Simulation summary

At the r2SCAN meta-GGA level, SrMnN3 [Cmcm] shows a nearest-neighbour N–N distance of 1.26 angstrom, a nearest-neighbour Mn–N distance of 1.76 angstrom and a nearest-neighbour Sr–N distance of 2.67 angstrom.
At the r2SCAN meta-GGA level, Cu2RhSe2S [C2/m] shows a nearest-neighbour Cu–S distance of 2.28 angstrom, a nearest-neighbour Cu–Se distance of 2.35 angstrom and a nearest-neighbour Rh–S distance of 2.37 angstrom.
According to r2SCAN+rVV10, Tl3USb2Se6 [C2/m] has a nearest-neighbour Sb–Se distance of 2.88 angstrom, a nearest-neighbour U–Se distance of 2.93 angstrom and a nearest-neighbour Tl–Se distance of 3.26 angstrom.
According to r2SCAN meta-GGA, LaRhAl3 intermetallic [I4mm, no. 107] has a nearest-neighbour Rh–Al distance of 2.46 angstrom and a nearest-neighbour La–Al distance of 3.21 angstrom.
According to r2SCAN meta-GGA, calcium copper silicide (Ca3Cu2Si3) [Cmcm, no. 63] has a nearest-neighbour Si–Si distance of 2.32 angstrom, a nearest-neighbour Cu–Si distance of 2.37 angstrom, a nearest-neighbour Ca–Si distance of 2.97 angstrom and a nearest-neighbour Ca–Cu distance of 2.99 angstrom.
According to r2SCAN+U, CsFeF4 [Pmma] has a nearest-neighbour Fe–F distance of 1.88 angstrom and a nearest-neighbour Cs–F distance of 3.08 angstrom.
At the r2SCAN meta-GGA level, BaMg4In2 intermetallic [P42/mnm, no. 136] shows a nearest-neighbour Mg–In distance of 2.99 angstrom and a nearest-neighbour Ba–In distance of 3.59 angstrom.
According to r2SCAN meta-GGA, CsRb3KHg intermetallic [P21/m, no. 11] has a nearest-neighbour K–Hg distance of 3.63 angstrom, a nearest-neighbour Rb–Hg distance of 3.83 angstrom and a nearest-neighbour Cs–Hg distance of 4.59 angstrom.
According to r2SCAN meta-GGA, La3CoNi [C2/m] has a nearest-neighbour La–Co distance of 2.61 angstrom, a nearest-neighbour Co–Ni distance of 2.77 angstrom and a nearest-neighbour La–Ni distance of 2.84 angstrom.
At the r2SCAN meta-GGA level, potassium zinc palladium fluoride (KZnPd2F8) [P-1, no. 2] shows a nearest-neighbour Pd–F distance of 1.92 angstrom, a nearest-neighbour Zn–F distance of 2.02 angstrom and a nearest-neighbour K–F distance of 2.58 angstrom.
At the r2SCAN meta-GGA level, SrCo4Zn8 intermetallic [I4/mmm, no. 139] shows a nearest-neighbour Co–Co distance of 2.44 angstrom, a nearest-neighbour Co–Zn distance of 2.52 angstrom, a nearest-neighbour Zn–Zn distance of 2.61 angstrom and a nearest-neighbour Sr–Zn distance of 3.00 angstrom.
According to r2SCAN meta-GGA, cobalt gallium sulfide (CoGa2S4) [I-42m, no. 121] has a nearest-neighbour Co–S distance of 2.28 angstrom and a nearest-neighbour Ga–S distance of 2.29 angstrom.